crystal & symmetry & functional & result \\
\hline
MoTa & I4_1/amd, #141 & PBEsol & conventional cell volume (16 atoms) 260.7 Å³; volume per atom 16.29 Å³ \\
Rb2LiAgThO4 & Cm & SG4 & conventional cell volume (Z = 2) 314.0 Å³ \\